Simulation summary

When MgCd2SSe2 in Immm, no. 71 is calculated with r²SCAN, the unit cell volume is 256.4 Å³ and the number of atoms in the cell is 12.
We ran SevenNet-0 (machine-learned potential) on SnGeO4 in C2/m and found that its unit cell volume (24 atoms) is 507.3 Å³.
When TaMo4Si3 in I4/mcm, no. 140 is calculated with r²SCAN, the unit cell volume (32 atoms) is 465.6 Å³ and the volume per atom is 14.55 Å³.
When CdHg2ZnS4 in Amm2, no. 38 is calculated with Stillinger-Weber (force field), the unit cell volume (16 atoms) is 378.5 Å³ and the volume per atom is 23.66 Å³.